Simulation summary

Cu12Nb3AsTe16 in I-43m by HSEsol => calculated band gap 0.33 eV
PtRh₂Co in No. 119 by r2SCAN + SOC => magnetic anisotropy constant 1.41 MJ/m³, magnetic anisotropy energy 0.48 meV per magnetic atom, magnetic anisotropy field 5.6 T, magnetic hardness parameter 2.12, bound on the energy product 79 kJ/m³, spin magnetisation 0.63 T
FeSn2C6P6 in P-31m by rVV10 (remark: without LO-TO splitting) => highest zone-center phonon 1231 cm⁻¹
L12 Zn₃Nb by r²SCAN (remark: metallic, and in good metals electrons carry most of the heat) => electronic thermal conductivity by Wiedemann Franz at 300 K 62 W/(m K), bulk over shear modulus 1.69, longitudinal sound speed 5.50 km/s, transverse sound speed 3.16 km/s, mean sound speed 3.51 km/s, Debye temperature 426 K, minimum lattice thermal conductivity 1.1 W/(m K)
tricalcium dinitride (Ca₃N₂) in No. 12, at 300 K by r²SCAN => cubic forces at classical thermal displacements percent of harmonic 15, four phonon percent of heat carrying phonons scattering 13, tunnelling percent of conductivity 24
ZrBaGe₂O₇ in No. 5, at 600 K by r²SCAN => frequency below which heat is carried (50%) 68 cm-1, frequency below which heat is carried (90%) 266 cm-1
C₈H₂₂MnSi₂ in No. 2 by r2SCAN+rVV10 => formation energy -0.18 eV per atom
tetradymite-type Bi2Te2Se in R-3m by r2SCAN+rVV10 => isochoric specific heat at 298 K 0.163 J/(g K)
La3Pt2AgIn3 in P-62m by r²SCAN => reflectance (450 nm) 45 %, reflectance (550 nm) 53 %, reflectance (633 nm) 57 %, reflectance (650 nm) 60 %
GaInBaF₆ in No. 156 by r2SCAN shifted to the HSE06 gap => refractive index at long wavelengths 1.72, electronic permittivity 2.95, refractive index at 589 nm 1.75, birefringence at long wavelengths 0.029, birefringence at 589 nm 0.033, Abbe number 28
TiCuTlS₃ in No. 11 by HSE06 => formation energy -0.95 eV per atom
ordered Bi₂Te₁.₅Se₁.₅ in No. 160 by r2SCAN+rVV10 => bulk over shear modulus 1.63, longitudinal sound speed 2.75 km/s, transverse sound speed 1.59 km/s, mean sound speed 1.77 km/s, Debye temperature 166 K, minimum lattice thermal conductivity 0.33 W/(m K)
Ir₂LaGeP in No. 129 by r²SCAN => absorption of a small sphere in water (400 to 700 nm) 15 μm²/μm³, absorption of a small sphere in water (700 to 1350 nm) 6.2 μm²/μm³
Sn₂AuSr in No. 63 by r²SCAN => nearest neighbours (Au–Sn) 2.67 Å, nearest neighbours (Sr–Au) 3.55 Å
Al₂RhY₆ in No. 189 by r²SCAN => formation energy -0.42 eV per atom
Hf3TiO8 in P-1 by r²SCAN => Frohlich coupling (hole) 3.7, Frohlich coupling (electron) 6.6
Ca2Zn in I4/mcm by r²SCAN => daylight through a 10 nm film 62 %, width of hyperbolic range 0.00 eV, mean interband ε2 from 800 to 2500 nm 24
PuTl₂NaF₆ in No. 12 by r2SCAN shifted to the HSE06 gap => refractive index at long wavelengths 1.70, electronic permittivity 2.89, refractive index at 589 nm 1.73, birefringence at long wavelengths 0.019, birefringence at 589 nm 0.022, onset of direct absorption at 1 per μm 3.52 eV
V₂BaTeO₈ in No. 12 by HSE06 => calculated band gap 2.54 eV
PtNiTi₂ in No. 99 by HSE06 => volume 14.8 Å³ per atom
ordered MgSe₀.₅S₀.₅ in No. 115 by r²SCAN => refractive indices for light polarised (across c) 2.002, refractive indices for light polarised (along c) 2.003
simmonsite AlLiNa₂F₆ by r²SCAN => elastic constant (C46) 0.7 GPa
discandium carbide (Sc₂C) in No. 164, (101̄0) face, 14.2 Å film by MS-PBEl => work function 2.72 eV
Ni₂TaSi₃ in No. 115 by HISS => lowest optical phonon at the zone centre (negative if imaginary) 135.4 cm⁻¹